Computed values

wurtzite HgTe by PET-MAD-S 1.6 (machine-learned potential) -> cell volume V (4 atoms) 142.4 Å³, volume per atom 35.60 Å³
Ba<sub>3</sub>GeIn<sub>2</sub>Mg<sub>3</sub> (space group No. 189) by r²SCAN -> cell volume V (Z = 1) 296.6 Å³
Ce<sub>3</sub>Pt<sub>3</sub>Sb<sub>4</sub> (space group No. 220) by r2SCAN+rVV10 -> cell volume V (40 atoms) 936.8 Å³, volume per atom 23.42 Å³
Hf4Fe4Cu2Rh2AlIn3 (space group Fmm2) by CHGNet 0.3.0 (machine-learned potential) -> cell volume V 1008 Å³, number of atoms in the cell 64
Ti6HfNb2In3 (space group Cmmm) by TM -> cell volume V (24 atoms) 440.8 Å³, volume per atom 18.37 Å³
Sc2FeGa4Sn2 (space group I4/mmm) by r²SCAN -> cell volume V (18 atoms) 339.8 Å³, volume per atom 18.88 Å³
h-PRuZr (space group No. 189) by r²SCAN -> cell volume V 137.1 Å³, number of formula units Z 3
Co<sub>3</sub>Ge<sub>2</sub>Se<sub>2</sub> (space group No. 166) by PET-OMat-S (machine-learned potential) -> cell volume V (hexagonal axes, 21 atoms) 316.8 Å³
ordered LaP<sub>0.2</sub>As<sub>0.8</sub> (space group No. 71) by PET-MAD-S 1.6 (machine-learned potential) -> cell volume V 574.8 Å³, number of atoms in the cell 20
B1 BaTe by r²SCAN -> cell volume V 352.3 Å³, number of atoms in the cell 8
AuGa2 (space group Fm-3m) by MACE-MPA-0 (machine-learned potential) -> cell volume V (Z = 4) 238.9 Å³
Al<sub>6</sub>Pt<sub>5</sub>Ru (space group No. 12) by PBEsol (remark: doubtful: it relaxed to a cell whose proportions differ from the given one's by over 8%) -> cell volume V (Z = 2) 338.6 Å³
BeGa<sub>2</sub>Se<sub>4</sub> (space group No. 121) by r²SCAN -> cell volume V (Z = 2) 315.0 Å³
CoN<sub>2</sub>Tc (space group No. 187) by r²SCAN -> cell volume V (Z = 1) 41.60 Å³
FeNi (space group No. 51) by PBEsol -> cell volume V (4 atoms) 43.50 Å³
RaAs2O6 (space group P-31m) by r2SCAN+D3(BJ)-ATM -> cell volume V 125.5 Å³, number of atoms in the cell 9, volume per atom 13.95 Å³
Ba<sub>2</sub>O<sub>6</sub>RuZr (space group No. 225) by revPBE -> cell volume V (Z = 4) 573.9 Å³
GaMg<sub>2</sub>Si<sub>3</sub>Y<sub>6</sub> (space group No. 107) by r2SCAN+D3(BJ)-ATM -> cell volume V (24 atoms) 560.4 Å³
Cu<sub>3</sub>PS<sub>4</sub> (space group No. 26) by PET-OMAD-S (machine-learned potential) -> cell volume V (Z = 2) 277.6 Å³
Hf<sub>2</sub>MoS<sub>8</sub>Sn (space group No. 156) by PBE+D3(BJ) -> cell volume V 246.4 Å³, number of formula units Z 1, volume per atom 20.53 Å³
ordered PtSe<sub>0.5</sub>S<sub>0.5</sub> (space group No. 115) by r²SCAN -> cell volume V (4 atoms) 80.44 Å³
Cd<sub>2</sub>MgSe<sub>3</sub> (space group No. 156) by LDA -> cell volume V 158.5 Å³, number of formula units Z 1
AgAl<sub>2</sub>IS<sub>3</sub> (space group No. 8) by PBEsol -> cell volume V (14 atoms) 332.5 Å³
AlGe<sub>2</sub>NiSr (space group No. 107) by BLYP -> cell volume V (Z = 2) 209.3 Å³